Simulation summary

| compound | space group | system | functional | remark | result | lab value |
|---|---|---|---|---|---|---|
| Ti2Hf2O | No. 123 | +2% axial strain in the [110] direction | DFT (r2SCAN) | - | lowest optical-branch frequency at the BZ center (negative for an imaginary mode) 134.4 cm-1 | - |
| Bi14O36Se5 | No. 5 | Bi interstitial (Bi(i)) | r²SCAN with HSE06 band edges | - | zero-phonon energy for electron capture at a centre of charge +2 2.11 eV; lattice relaxation energy for electron capture by the +2 charge state 1.61 eV | - |
| 2H-AlN | - | N-site S complexed with Al-site Ti (S(N)–Ti(Al)) | DFT (r2SCAN) | - | trap level E_t − E_v (2+/+) 2.22 eV; trap level E_t − E_v (+/0) 3.47 eV | - |
| andalusite-type Al2GeO5 | - | O vacancy (V(O)), 4g (0.07, 0.14, 0), in the defect's most favourable growth limit | r²SCAN with HSE06 band edges | further charges may be stable; The perfect crystal gains by a distortion that a defect or a carrier set off in another calculation, so it is probably unstable at 0 K, and these numbers are for the undistorted form | formation energy with the Fermi level at midgap 1.02 eV | - |
| GaCu2NdSr2O7 | No. 46 | - | hybrid DFT (HSE06) | 4f levels left out | theoretical minimum direct band gap 3.26 eV | - |
| P42/mnm TaO2(100) on R-3c IrF3(0001) | - | - | r²SCAN+rVV10 | this method failed a lab check: work of separation | W_sep 2.74 J m-2 | - |
| SnCr3Na3Se8 | No. 166 | - | hybrid DFT (HSE06) | - | theoretical band gap E_g 0.62 eV | - |
| CdPd7 | No. 225 | - | PET-OMat-S (machine-learned potential) | - | atomic volume 15.8 Å^3/atom | - |
| YbAlB4 | Pbam | - | DFT (r2SCAN) | - | bandgap calculated with spin–orbit coupling (SOC) 0.00 eV | band gap = 0 eV (α, a metal, no gap) |
| Ia-3 Y2O3(110) on F-43m AlP(110) | - | - | r²SCAN+rVV10 with HSE06 band edges | - | hole barrier from the film into the substrate -2.69 eV; electron barrier from the substrate into the film 0.718 eV | - |
| (11-1)-oriented AlAgTeS surface | No. 9 | Ag termination above S, from the bulk band edges | r²SCAN+rVV10 | - | surface electron affinity 3.71 eV | - |
| LaPdAs | P63/mmc | - | DFT (r2SCAN) | - | atomic volume 22.4 Å^3/atom | - |